First-principles data

Formula & Space group & Method & Reflectance trough wavelength [nm] & R$_{min}$ at the reflectivity dip [%] \\
\hline
Zn$_{6}$CuNi$_{5}$ & Cmmm & r2SCAN & 400 & 34 \\